Simulation summary

rhombohedral RbErO₂ (0001) on a hexagonal MoTe₂ (0001) substrate by r²SCAN+rVV10 → work of separation 0.297 J/m², shortest distance across 3.98 Å, interface dipole -2.59 eV
I4/mcm Ba3TiS5(001) on Pca21 PtGeSe(010) by r²SCAN+rVV10 → work of separation 0.763 J/m², shortest distance across 2.46 Å, interface dipole -2.31 eV
cubic ScAl₃ (100) on an orthorhombic AgCuS (010) substrate by r²SCAN+rVV10 (remark: this method failed a lab check: work of separation) → work of separation 1.83 J/m²
orthorhombic YF₃ (010) on a cubic GaSb (110) substrate by r²SCAN+rVV10 → work of separation 0.278 J/m², shortest distance across 2.93 Å, interface dipole 0.114 eV